Computed values

Cu$_{2}$SiS$_{3}$ (space group Cmc2$_{1}$, orthorhombic) was studied in derived from the RPA on formation and cohesion (on r²SCAN's orbitals), where its ΔE$_{f}$ per S atom (RPA) equals -1.15 eV.